[a dielectric-dependent hybrid with spin–orbit coupling] KTaO3/KTa0.75Sb0.25O3 on KTaO3(001) (remark: this method failed a lab check: barrier for electrons): electron barrier from the first layer into the second = 0.199 eV
[HSE06 with spin–orbit coupling] In0.25Ga0.75Sb/Al0.375Ga0.625Sb on GaSb(001): electron barrier from the first layer into the second = 0.415 eV, hole barrier from the first layer into the second = 0.243 eV, calculated first layer's gap = 0.400 eV, calculated second layer's gap = 1.06 eV
[HSE06 with spin–orbit coupling] MgS/ZnSe heterojunction, strained to GaAs (001): electron barrier from the first layer into the second = -0.578 eV, hole barrier from the first layer into the second = -1.638 eV, calculated first layer's gap = 4.534 eV, calculated second layer's gap = 2.318 eV
[HSE06 with spin–orbit coupling] Ga0.875In0.125As/Al0.6875In0.3125As heterojunction, strained to Ga0.875In0.125As (001): electron barrier from the first layer into the second = 0.494 eV, hole barrier from the first layer into the second = 0.291 eV, calculated first layer's gap = 1.05 eV, calculated second layer's gap = 1.84 eV
[a dielectric-dependent hybrid with spin–orbit coupling] KTaO3/PbHf0.5Ge0.5O3 on PrScO3(001) (remark: this method failed a lab check: barrier for electrons): electron barrier from the first layer into the second = 0.328 eV
[HSE06 with spin–orbit coupling] Al₀.₃₇₅Ga₀.₆₂₅As₀.₆₈₇₅Sb₀.₃₁₂₅/GaSb₀.₅₆₂₅As₀.₄₃₇₅ heterojunction, strained to InP (001): electron barrier from the first layer into the second = -0.182 eV, hole barrier from the first layer into the second = -0.293 eV, calculated first layer's gap = 1.167 eV, calculated second layer's gap = 0.693 eV
[a dielectric-dependent hybrid with spin–orbit coupling] β-Ga₂O₃/β-Ga₁.₇₅Al₀.₂₅O₃ heterojunction, strained to β-AlGaO₃ (010): electron barrier from the first layer into the second = 0.248 eV, calculated first layer's gap = 5.23 eV, calculated second layer's gap = 5.47 eV
[HSE06 with spin–orbit coupling] MgS/MgSe₀.₃₁₂₅S₀.₆₈₇₅ heterojunction, strained to GaAs (110): electron barrier from the first layer into the second = -0.047 eV, hole barrier from the first layer into the second = -0.493 eV, calculated first layer's gap = 4.532 eV, calculated second layer's gap = 3.992 eV
[HSE06 with spin–orbit coupling] GaN/In₀.₁₂₅Al₀.₃₇₅Ga₀.₅N heterojunction, strained to GaN (0001): electron barrier from the first layer into the second = 0.037 eV, calculated first layer's gap = 3.223 eV
[HSE06 with spin–orbit coupling] Ga0.125In0.875As/Ga0.875In0.125Sb heterojunction, strained to Ga0.875In0.125Sb (001): electron barrier from the first layer into the second = 0.757 eV, hole barrier from the first layer into the second = -0.469 eV, calculated first layer's gap = 0.127 eV, calculated second layer's gap = 0.416 eV
[HSE06 with spin–orbit coupling] AlSb0.5625As0.4375/Al0.25In0.75As heterojunction, strained to AlSb0.5625As0.4375 (001): electron barrier from the first layer into the second = -0.768 eV, hole barrier from the first layer into the second = 0.115 eV, calculated first layer's gap = 1.52 eV, calculated second layer's gap = 0.862 eV
[HSE06 with spin–orbit coupling] Ge/Zn₀.₃₁₂₅Mg₀.₆₈₇₅S₀.₈₁₂₅Te₀.₁₈₇₅ heterojunction, strained to Ge (110) (remark: this method failed a lab check: barrier for electrons): electron barrier from the first layer into the second = 0.403 eV